Computed values

Sc4PdTe in Pnma was studied in DFT (r2SCAN), where its field gradient Vzz (Pd) equals -10.2 ×10²¹ V/m², its field gradient's asymmetry (Pd) equals 0.88, its quadrupole coupling size (Pd) equals 163 MHz, its highest NQR line (Pd) equals 44.0 MHz, its field gradient Vzz (Te) equals -8.46 ×10²¹ V/m² and its field gradient's asymmetry (Te) equals 0.46.
Within DFT (r2SCAN), Ti2Pt3Si4 in Cmce is found to have a field gradient Vzz (Ti) of -3.97 ×10²¹ V/m², a field gradient's asymmetry (Ti) of 0.55, a quadrupole coupling size (Ti) of 23.7 MHz and a highest NQR line (Ti) of 4.92 MHz.
Ca3Au3In in C2/m was studied in DFT (r2SCAN), where its field gradient Vzz (In) equals -9.10 ×10²¹ V/m², its field gradient's asymmetry (In) equals 0.97, its quadrupole coupling size (In) equals 170 MHz and its highest NQR line (In) equals 26.0 MHz.
Within r2SCAN+rVV10, K2PbNpS4 in P2/m is found to have a field gradient Vzz (Pb) of 3.53 ×10²¹ V/m² and a field gradient's asymmetry (Pb) of 0.10.
Within r2SCAN+U, Ca2TiVO6 in P21/c is found to have a field gradient Vzz (Ca) of -2.11 ×10²¹ V/m², a field gradient's asymmetry (Ca) of 0.43, a quadrupole coupling size (Ca) of 2.08 MHz, a highest NQR line (Ca) of 0.437 MHz, a field gradient Vzz (Ti) of 3.91 ×10²¹ V/m² and a field gradient's asymmetry (Ti) of 0.13.
RaZrN2 in P4/nmm was studied in DFT (r2SCAN), where its field gradient Vzz (Ra) equals 24.2 ×10²¹ V/m², its field gradient's asymmetry (Ra) equals 0.00, its field gradient Vzz (Zr) equals 3.54 ×10²¹ V/m², its field gradient's asymmetry (Zr) equals 0.00, its quadrupole coupling size (Zr) equals 15.0 MHz and its highest NQR line (Zr) equals 4.51 MHz.
AgTe in C2/m was studied in r2SCAN+rVV10, where its field gradient Vzz (Ag) equals 4.32 ×10²¹ V/m², its field gradient's asymmetry (Ag) equals 0.81, its field gradient Vzz (Te) equals 38.4 ×10²¹ V/m² and its field gradient's asymmetry (Te) equals 0.24.
L12 Sc3In was studied in DFT (r2SCAN), where its field gradient Vzz (Sc) equals -1.55 ×10²¹ V/m², its field gradient's asymmetry (Sc) equals 0.00, its quadrupole coupling size (Sc) equals 8.26 MHz, its highest NQR line (Sc) equals 1.77 MHz and its field gradient Vzz (In) equals 0.00 ×10²¹ V/m².
ScCoAl3 in Pnma was studied in DFT (r2SCAN), where its field gradient Vzz (Sc) equals 2.99 ×10²¹ V/m², its field gradient's asymmetry (Sc) equals 0.32, its quadrupole coupling size (Sc) equals 15.9 MHz, its highest NQR line (Sc) equals 3.37 MHz, its field gradient Vzz (Co) equals -2.99 ×10²¹ V/m² and its field gradient's asymmetry (Co) equals 0.98.
La2SiCl2 in P-3m1 was studied in r2SCAN+rVV10, where its field gradient Vzz (Cl) equals -0.79 ×10²¹ V/m², its field gradient's asymmetry (Cl) equals 0.00, its quadrupole coupling size (Cl) equals 1.57 MHz and its highest NQR line (Cl) equals 0.784 MHz.
Within DFT (r2SCAN), Ru2ZrGa in P4/mmm is found to have a field gradient Vzz (Ru) of -6.83 ×10²¹ V/m², a field gradient's asymmetry (Ru) of 0.29, a quadrupole coupling size (Ru) of 75.9 MHz, a highest NQR line (Ru) of 22.4 MHz, a field gradient Vzz (Zr) of 0.53 ×10²¹ V/m² and a field gradient's asymmetry (Zr) of 0.00.
Sr4Mg3Al5 in P63/mmc was studied in DFT (r2SCAN), where its field gradient Vzz (Mg) equals 0.98 ×10²¹ V/m², its field gradient's asymmetry (Mg) equals 0.40, its quadrupole coupling size (Mg) equals 4.72 MHz and its highest NQR line (Mg) equals 1.38 MHz.
Ce4NS3Cl3 in Cmc21 was studied in DFT (r2SCAN), where its field gradient Vzz (N) equals 1.15 ×10²¹ V/m², its field gradient's asymmetry (N) equals 0.15, its quadrupole coupling size (N) equals 0.569 MHz and its highest NQR line (N) equals 0.449 MHz.
Within DFT (r2SCAN), Pt3In2Sb in Cmcm is found to have a field gradient Vzz (In) of 7.72 ×10²¹ V/m², a field gradient's asymmetry (In) of 0.83, a quadrupole coupling size (In) of 144 MHz, a highest NQR line (In) of 22.6 MHz, a field gradient Vzz (Sb) of 3.24 ×10²¹ V/m² and a field gradient's asymmetry (Sb) of 0.10.
Ba2CaB6O12 in R-3 was studied in DFT (r2SCAN), where its field gradient Vzz (Ba) equals 9.74 ×10²¹ V/m², its field gradient's asymmetry (Ba) equals 0.00, its quadrupole coupling size (Ba) equals 55.6 MHz, its highest NQR line (Ba) equals 27.8 MHz, its field gradient Vzz (Ca) equals -2.81 ×10²¹ V/m² and its field gradient's asymmetry (Ca) equals 0.00.
Sc2NiAl3 in P63/mmc was studied in DFT (r2SCAN), where its field gradient Vzz (Ni) equals 1.02 ×10²¹ V/m², its field gradient's asymmetry (Ni) equals 0.00, its quadrupole coupling size (Ni) equals 3.98 MHz, its highest NQR line (Ni) equals 1.99 MHz, its field gradient Vzz (Al) equals -1.07 ×10²¹ V/m² and its field gradient's asymmetry (Al) equals 0.42.